Computed values

* titanium monosulphide (P-6m2, no. 187): GFN1-xTB (tight binding) conventional cell volume (2 atoms) 31.44 Å³
* CdHg4Te5 (Imm2, no. 44): PET-OMat-S (machine-learned potential) unit cell volume 738.6 Å³, number of formula units Z 2
* ZrTiNiSi3 (Amm2, no. 38): DFT-HSE06 cell volume V 179.9 Å³, number of atoms in the cell 12, volume per atom 14.99 Å³
* Tl2AlGaSe4 (I-42m, no. 121): r2SCAN+rVV10 unit cell volume 415.0 Å³, number of atoms in the cell 16
* Mg3Y6Cu2Ni (Cmmm, no. 65): MACE-MPA-0 (machine-learned potential) conventional cell volume (24 atoms) 577.4 Å³
* Sr5Ca2 (C2/c, no. 15): PET-OMAD-S (machine-learned potential) unit cell volume (28 atoms) 1359 Å³
* Hf3B4Bi (P-6m2, no. 187): DFT-r2SCAN cell volume (8 atoms) 104.7 Å³
* Cs4Bi2O5 (P-1, no. 2): r2SCAN+rVV10 unit cell volume 560.1 Å³, number of atoms in the cell 22